Simulation summary

When amorphous Ge46As18Se36 is calculated with r2SCAN with HSE06's shift (remark: a learned potential made the glass), the n at 1550 nm is 3.837.
When Ga$_{2}$InP$_{2}$Sb (Imm2, No. 44) (-0.75% uniaxial strain along [010]) is calculated with GGA-PBEsol (remark: doubtful: the gap is so narrow that the bands may be crossed or inverted), the calculated E$_{g}$ is 0.12 eV.
When potassium iron oxide (K$_{14}$Fe$_{4}$O$_{13}$) (P2$_{1}$/c, No. 14) is calculated with HSE, the calculated smallest direct band-gap energy E$_{g}$,dir is 3.41 eV.
We ran PET-OMAD-S (machine-learned potential) on BaAg$_{3}$Pb intermetallic (I4mm, No. 107) (remark: without LO-TO splitting) and found that its highest Γ-point phonon frequency is 146 cm^-1.